TiRh3 in Pm-3m
functional: GGA-PBEsol
volume of the conventional unit cell: 54.93 Å³
number of atoms in the cell: 4

Ti2SiC in R3m
functional: r²SCAN
conventional cell volume (hexagonal axes): 154.6 Å³
number of atoms in the cell: 12

AlY₂LaO₆ in Cmc2₁
functional: GGA-PBEsol
unit-cell volume: 543.4 Å³
number of atoms in the cell: 40

Ag2GeS3 in Cmc21
functional: vdW-DF2
volume of the conventional unit cell: 609.4 Å³
number of formula units Z: 4

CrIr2 in Cmcm
functional: r²SCAN
cell volume V: 163.9 Å³
number of atoms in the cell: 12

Mg6SO3Se2 in P1
functional: GGA-PBEsol
cell volume: 206.1 Å³
number of formula units Z: 1

InScY₂N₄ in Pmm2
functional: r²SCAN
unit cell volume: 107.1 Å³
number of formula units Z: 1
volume per atom: 13.39 Å³

TiVWGe6 in P2
functional: MACE-MPA-0 (machine-learned potential)
volume of the unit cell: 138.1 Å³
number of atoms in the cell: 9